Computed values

Task: estimate the DFT-r2SCAN result for the strontium magnesium fluoride SrMg2F6 (space group P-31m).
Answer: Fröhlich coupling constant α for electrons 4.49, electron-polaron binding energy E_b 227 meV, electron polaron mass 1.7 m₀, Fröhlich coupling constant α for holes 18.8 and mean longitudinal optical phonon energy 47 meV

Q: What does DFT-PBEsol give for the scandium telluride Sc2Te3 (space group Immm) (remark: without LO-TO splitting)?
A: The highest-frequency Γ mode without LO–TO splitting is 236 cm-1.